r2SCAN+rVV10 predicts that tetragonal MnSb2O6 (#136) has a volume of the conventional unit cell of 208.8 Å³ and a number of atoms in the cell of 18.
PET-OMAD-S (machine-learned potential) gives orthorhombic Al3GaP2As2 (#38) a volume of the conventional unit cell of 345.2 Å³ and a number of atoms in the cell of 16.
r2SCAN+U predicts that Rb2BiCo3F12 (C2/m) has a volume of the conventional unit cell of 571.3 Å³ and a number of formula units Z of 2.
r²SCAN gives Ti5Nb4Al (P4/mmm) a volume of the conventional unit cell (10 atoms) of 171.7 Å³ and a volume per atom of 17.17 Å³.
HSE06 predicts that tetragonal ScMo2O6 (#136) has a volume of the conventional unit cell (18 atoms) of 204.5 Å³.
PBEsol gives cubic BaOsO3 (#221) a volume of the conventional unit cell of 63.84 Å³ and a number of atoms in the cell of 5.
r2SCAN+U predicts that monoclinic YCuF5 (#15) has a volume of the conventional unit cell of 404.0 Å³ and a number of atoms in the cell of 28.
r²SCAN gives orthorhombic Ca4OS3 (#31) a volume of the conventional unit cell (Z = 2) of 401.8 Å³.
PBE+D3(BJ) gives rhombohedral TlGaTeS (#160) a volume of the conventional unit cell (hexagonal axes) of 335.1 Å³ and a number of atoms in the cell of 12.
PBEsol predicts that trigonal Ba3P2 (#164) has a volume of the conventional unit cell (5 atoms) of 169.9 Å³.
vdW-DF gives α-PbO2-type SnO2 (Pbcn) a volume of the conventional unit cell (12 atoms) of 156.9 Å³.
HSE06 gives orthorhombic MnAl4As2P2Se (#44) a volume of the conventional unit cell of 448.0 Å³ and a number of atoms in the cell of 20.